First-principles data

With PBEsol+DMFT at 600 K with a fixed double counting, paramagnetic, we obtain for Co5AlSi2 in R-3m a paramagnetic DMFT band gap of 0.0 eV, a DMFT mass enhancement of 3.36, a DMFT electronic specific heat coefficient per formula unit of 123.3 mJ/(mol K²), a largest equal-time local moment ⟨m_z²⟩^(1/2) from dynamical mean-field theory (DMFT) of 1.80 Bohr magnetons and a largest long-lived local moment along one axis in paramagnetic DMFT of 1.50 Bohr magnetons. Calculations on SrVO3 in P63/mmc (double counting: following, bands: r2scan, kelvin: 600) with r2SCAN+DMFT at 600 K, paramagnetic yield a paramagnetic DMFT band gap of 0.0 eV and a largest equal-time local moment ⟨m_z²⟩^(1/2) from dynamical mean-field theory (DMFT) of 1.56 Bohr magnetons.